First-principles data

Within DFT-PBEsol, Sr₂AgSbO₆ [No. 87] is found to have a unit-cell volume (20 atoms) of 266.5 Å³.
Y₂CBr₂ [No. 166] was studied in PET-OMat-S+D3(BJ) (machine-learned potential), where its conventional cell volume (hexagonal axes) equals 350.3 Å³ and its number of formula units Z equals 3.
Ni5S8 [F-43m] was studied in DFT-PBE, where its unit cell volume equals 846.0 Å³ and its number of formula units Z equals 4.
Within r2SCAN+D3(BJ)-ATM, Nb2C [P-3m1] is found to have a volume of the conventional unit cell of 42.03 Å³ and a number of atoms in the cell of 3.